compound & symmetry & theory & calculated band gap [eV] \\
\hline
trigonal Co5Si2 & No. 164 & r²SCAN & 0.0 \\